| formula | symmetry | theory | result |
|---|---|---|---|
| C12H24N2S2 | P-1 | r2SCAN+D3(BJ)-ATM+SOC | unit cell volume 354.7 Å³; number of atoms in the cell 40 |
| tetragonal Tl2CdSiSe4 | I-42m | r2SCAN+rVV10 | unit cell volume 426.2 Å³; number of atoms in the cell 16; volume per atom 26.64 Å³ |
| monoclinic K4CoNiP4 | C2/m | r2SCAN+rVV10 | cell volume (Z = 2) 477.4 Å³; volume per atom 23.87 Å³ |
| ilmenite NaBiO3 | R-3 | SevenNet-l3i5 (machine-learned potential) | cell volume V (hexagonal axes, 30 atoms) 454.6 Å³; volume per atom 15.15 Å³ |
| cubic BaF2 | Fm-3m | SCAN | volume of the conventional unit cell (12 atoms) 235.3 Å³ |
| orthorhombic MgZn3S3Se | Amm2 | optB88-vdW | cell volume V (16 atoms) 345.1 Å³ |
| tetragonal Cu2CoHfSe4 | I-42m | GGA-PBEsol | volume of the unit cell 345.7 Å³; number of formula units Z 2 |
| orthorhombic Li4GeS2O2 | Cmcm | SevenNet-0+D3(BJ) (machine-learned potential) | volume of the conventional unit cell (Z = 4) 497.1 Å³; volume per atom 13.81 Å³ |
| O3-KCrS2 | - | MACE-MPA-0 (machine-learned potential) | unit cell volume (hexagonal axes) 246.3 Å³; number of atoms in the cell 12 |
| tetragonal La2FeAlO6 | P4/mmm | PET-OMat-S (machine-learned potential) | unit cell volume 113.2 Å³; number of atoms in the cell 10; volume per atom 11.32 Å³ |
| fcc Cu | - | MEAM (force field) | unit cell volume (4 atoms) 47.18 Å³; volume per atom 11.79 Å³ |
| 6H hexagonal perovskite Ba3SrTa2O9 | - | r²SCAN | unit cell volume (30 atoms) 497.4 Å³ |
| rhombohedral CdSiF6 | R-3 | r²SCAN | volume of the conventional unit cell (hexagonal axes) 294.2 Å³; number of atoms in the cell 24 |
| NbIrCu4 | F-43m | GGA-PBEsol | unit cell volume 299.3 Å³; number of formula units Z 4; volume per atom 12.47 Å³ |
| hexagonal SrCo3Ni6As5 | P6_3/mmc | GGA-PBE | unit cell volume 435.9 Å³; number of formula units Z 2; volume per atom 14.53 Å³ |
| triclinic C17H17ClN2O | P-1 | r2SCAN+rVV10 | unit cell volume 717.4 Å³; number of formula units Z 2 |
| β-Sn | - | GFN1-xTB (tight binding) | unit cell volume 88.91 Å³; number of atoms in the cell 4 |
| trigonal BaInAs | P3m1 | GGA-PBEsol | unit cell volume (Z = 1) 95.83 Å³ |
| rhombohedral Li2TiCl6 | R-3 | r2SCAN+rVV10 | cell volume V (hexagonal axes) 564.3 Å³; number of atoms in the cell 27; volume per atom 20.90 Å³ |
| Sb2AsP | Cm | r2SCAN+rVV10 | cell volume (8 atoms) 210.9 Å³; volume per atom 26.36 Å³ |
| orthorhombic Ag10PtAu | Fmmm | SOGGA | unit cell volume 778.5 Å³; number of formula units Z 4; volume per atom 16.22 Å³ |
| beta-TaRu | - | r²SCAN | unit cell volume 31.63 Å³; number of atoms in the cell 2 |
| monoclinic Cu2CdGeTe3Se | Cm | r2SCAN+rVV10 | unit cell volume 428.0 Å³; number of atoms in the cell 16; volume per atom 26.75 Å³ |
| tetragonal B4PAsSb2 | I-42m | PET-OMat-S+D3(BJ) (machine-learned potential) | unit cell volume (16 atoms) 240.1 Å³; volume per atom 15.00 Å³ |